First-principles data

compound  symmetry  functional  remark  result
TbNi4Si  Cmmm  DFT (PBE)  -  unit cell volume 164.3 Å³; number of formula units Z 2
Ru3CoAl4  Fmmm  DFT (r2SCAN)  -  unit cell volume (Z = 4) 410.1 Å³
LiRhNiIn  F-43m, cubic  hybrid DFT (HSE06)  -  unit cell volume 223.4 Å³; number of formula units Z 4
CdZn2STe2  C222, orthorhombic  DFT (r2SCAN)  -  unit cell volume (Z = 2) 296.7 Å³
Zr2SiO6  P2_1/c, monoclinic  DFT (r2SCAN)  -  unit cell volume 379.1 Å³; number of formula units Z 4
Ta2Pt  I4/mmm, tetragonal  HSE12s  -  unit cell volume (6 atoms) 100.8 Å³
BaCu2TiS3Se  P1, triclinic  DFT (PBEsol)  -  unit cell volume 180.3 Å³; number of atoms in the cell 8; volume per atom 22.54 Å³
Cs2MoCl5  P4/mmm, tetragonal  DFT (PBEsol)  not the ground state  unit cell volume 265.5 Å³; number of formula units Z 1; volume per atom 33.19 Å³
TeO2Br2  P4/mmm  rev-vdW-DF2  -  unit cell volume 123.1 Å³; number of atoms in the cell 5
LaTa2Si2  I4/mmm  DFT (r2SCAN)  -  unit cell volume 199.7 Å³; number of formula units Z 2; volume per atom 19.97 Å³
bismuth(III) telluride  C2/m, monoclinic  r2SCAN+rVV10  -  unit cell volume (20 atoms) 693.4 Å³; volume per atom 34.67 Å³
Cr7Si  I4/mmm, tetragonal  MACE-MPA-0 (machine-learned potential)  -  unit cell volume (Z = 2) 185.1 Å³
Cs2AgRhCl6  Fm-3m, cubic  HSEsol  -  unit cell volume 1019 Å³; number of atoms in the cell 40; volume per atom 25.48 Å³
AuNb2Se6  C2/m  r2SCAN+rVV10  -  unit cell volume (Z = 2) 407.7 Å³; volume per atom 22.65 Å³
W2CoCuAl4  R-3m  vdW-DF-cx  -  unit cell volume (hexagonal axes, 24 atoms) 333.3 Å³
K2ZnSn2Se6  P4/ncc, tetragonal  MS2  -  unit cell volume 1345 Å³; number of atoms in the cell 44